Simulation summary

Within r2SCAN, tetragonal CrNi<sub>15</sub>Al<sub>4</sub> (#123) is found to have a μ<sub>0M</sub> of 0.081 T and a spin polarization at the Fermi level of -72 %.
hexagonal ScFeP (#189) was studied in r2SCAN, where its μ<sub>0M</sub> equals 0.13 T and its spin polarization at the Fermi level equals -34 %.